Sc5GeTe4 in I4/m, #87; DFT (r2SCAN); computed E_gap with SO coupling: 0.00 eV
Sr3Re2O9 in R-3m, #166; hybrid DFT (HSE06); computed E_gap with SO coupling: 0.00 eV
Ti6WSn in Amm2, #38; DFT (r2SCAN); computed E_gap with SO coupling: 0.00 eV
Sr16LaY7Ta8O48 in I4/m; hybrid DFT (HSE06); computed E_gap with SO coupling: 5.22 eV
Sr2InTeO6 in P2_1/c, #14; hybrid DFT (HSE06); computed E_gap with SO coupling: 0.00 eV
CdTe1−xSex (x = 0.629) in F-43m, #216, randomly mixed alloy; hybrid DFT (HSE06); computed E_gap with SO coupling: 1.25 eV; computed E_g bowing factor: 0.50 eV; bowing parameter b (with SOC): 0.55 eV
Ni5GeSb in P4/mmm; DFT (r2SCAN); computed E_gap with SO coupling: 0.00 eV
BaBi2CuS4 in Cmcm; r²SCAN+rVV10; computed E_gap with SO coupling: 0.00 eV
NaTlUS3 in P2_1/m, #11; r²SCAN+rVV10; computed E_gap with SO coupling: 0.00 eV
ScIr4Ge2 in P4_2/mnm, #136; DFT (r2SCAN); computed E_gap with SO coupling: 0.00 eV
Ru2InP in Pmmn, #59; hybrid DFT (HSE06); computed E_gap with SO coupling: 0.00 eV
Pd2Pt3Ag in P-3m1, #164; DFT (r2SCAN); computed E_gap with SO coupling: 0.00 eV
Y4MgAu5 in P4/mmm, #123; DFT (r2SCAN); computed E_gap with SO coupling: 0.00 eV
ZnNi2SbO6 in R3, #146; r²SCAN+U; computed E_gap with SO coupling: 0.00 eV
K3NaTl4Br8 in R-3m; hybrid DFT (HSE06); computed E_gap with SO coupling: 3.74 eV
Mg4Ta3NbN8 in R-3m; hybrid DFT (HSE06); computed E_gap with SO coupling: 0.00 eV
WFe2Ir in I-4m2; DFT (r2SCAN); computed E_gap with SO coupling: 0.00 eV
La3Mg2Sn in Cmmm, #65; DFT (r2SCAN); computed E_gap with SO coupling: 0.00 eV
YPtAl3 in P2_1/m, #11; DFT (r2SCAN); computed E_gap with SO coupling: 0.00 eV
Ag5GeTe6 in C2/m; r²SCAN+rVV10; computed E_gap with SO coupling: 0.00 eV
ScHfZrIn in P4/nmm, #129; DFT (r2SCAN); computed E_gap with SO coupling: 0.00 eV
Rb4LaNp3O12 in C2/m; r²SCAN+U; computed E_gap with SO coupling: 1.36 eV
Ag6NpCl12 in R-3, #148; r²SCAN+U; computed E_gap with SO coupling: 0.00 eV
MgSn2 in Fddd; DFT (r2SCAN); computed E_gap with SO coupling: 0.00 eV